Calculated properties

Calculations on MnReIr10 [C2/m] with r²SCAN yield a Mn–neighbour distance averaged over the 12 closest atoms of 2.706 Å and a Re–neighbour distance averaged over the 12 closest atoms of 2.701 Å.